Computed values

Q: What does PBEsol give for the (11-20) facet of AgInGe2O6 [R-3] (film thickness 5.2 Å)?
A: The surface electron affinity is 4.84 eV.

Q: What does r2SCAN give for the (11-20) facet of KAsF6 [R-3] (film thickness 11.1 Å)?
A: The surface electron affinity is 3.75 eV.